Computed values

crystal; space group; functional; remark; result
Ag4SSe; P4mm, No. 99; BLYP; doubtful: it relaxed to a cell whose proportions differ from the given one's by over 8%; "unit cell volume 192.6 Å³; number of atoms in the cell 6; volume per atom 32.11 Å³"
zinc silicon nitride; P3m1, No. 156; WC; -; "unit cell volume (4 atoms) 41.99 Å³; volume per atom 10.50 Å³"
Pt6SnSb; P4/mmm; r2SCAN; -; "unit cell volume (Z = 1) 131.8 Å³; volume per atom 16.48 Å³"
HfWN2; P-6m2; PBEsol; -; unit cell volume (4 atoms) 43.09 Å³
AlIn4N2Sb3; R3m, No. 160; r2SCAN; -; unit cell volume (hexagonal axes, 30 atoms) 757.7 Å³
Br2O2Sr2Zn; C2/m, No. 12; MACE-MPA-0 (machine-learned potential); -; "unit cell volume 313.4 Å³; number of atoms in the cell 14; volume per atom 22.38 Å³"
cesium lead tribromide; I4/mcm, No. 140; PET-MAD-S 1.6 (machine-learned potential); -; "unit cell volume 813.0 Å³; number of atoms in the cell 20"
NdPb4Sb4; P3m1, No. 156; r2SCAN+rVV10; -; "unit cell volume 295.1 Å³; number of atoms in the cell 9; volume per atom 32.79 Å³"
chromium carbonyl; Pnma, No. 62; BEEF-vdW; -; "unit cell volume 847.1 Å³; number of formula units Z 4"
PbPd15Tl4; P4/mmm, No. 123; r2SCAN; -; unit cell volume (Z = 1) 332.6 Å³
In3S4; Cmmm, No. 65; PET-MAD-S 1.6 (machine-learned potential); -; "unit cell volume 317.5 Å³; number of atoms in the cell 14"
Al4As5Ga; Imm2, No. 44; PBE+D3(BJ); -; "unit cell volume 457.8 Å³; number of formula units Z 2"
Al4CoNi2Ru; Amm2, No. 38; PBEsol; -; "unit cell volume (Z = 2) 192.3 Å³; volume per atom 12.02 Å³"
NiAg3Al6; P-3m1; PBE; -; "unit cell volume 339.7 Å³; number of atoms in the cell 20"
InScO3; R3c; r2SCAN; -; "unit cell volume (hexagonal axes) 366.8 Å³; number of formula units Z 6"
cupric nitrate; P21/c, No. 14; r2SCAN+U+rVV10; -; "unit cell volume (Z = 2) 200.7 Å³; volume per atom 11.15 Å³"
CsLaSeTe; R3m, No. 160; PBEsol; -; "unit cell volume (hexagonal axes, Z = 3) 458.0 Å³; volume per atom 38.17 Å³"
KLiO6Ta2; R3, No. 146; revPBE; -; unit cell volume (hexagonal axes, 30 atoms) 391.2 Å³
GaBSbAs; Pmm2; PBEsol; -; "unit cell volume 80.98 Å³; number of atoms in the cell 4"
Br3InKLi; P21/m, No. 11; r2SCAN+rVV10; -; "unit cell volume (12 atoms) 398.3 Å³; volume per atom 33.19 Å³"
beryllium selenide; P63/mmc, No. 194; r2SCAN; -; unit cell volume (4 atoms) 59.36 Å³
CoHf6Te2; P-62m, No. 189; PBEsol; -; "unit cell volume 178.5 Å³; number of formula units Z 1"
2H-barium nickel trioxide; P63/mmc, No. 194; r2SCAN+rVV10; -; "unit cell volume 130.0 Å³; number of formula units Z 2; volume per atom 13.00 Å³"
GaHfIr2; Fm-3m, No. 225; CHGNet 0.3.0 (machine-learned potential); -; unit cell volume (16 atoms) 256.3 Å³